Calculated properties

Formula	Space group	Theory	Calculated least direct gap with spin-orbit coupling [eV]
TaHfBiO6	P-31c, no. 163	r2SCAN meta-GGA	2.53